crystal, space group, functional, result
V4Ni3, P6/mmm, MACE-MPA-0 (machine-learned potential), volume of the conventional unit cell 85.16 Å³; number of atoms in the cell 7
Cd₃Hg₃S₂Te₄, "P3m1, #156", Stillinger-Weber (force field), volume of the conventional unit cell 367.4 Å³; number of formula units Z 1
TaNbWMo, P4/nmm, r2SCAN meta-GGA, volume of the conventional unit cell (8 atoms) 134.1 Å³
manganese monoarsenide, "P6₃/mmc, #194", r2SCAN meta-GGA, volume of the conventional unit cell 143.0 Å³; number of atoms in the cell 8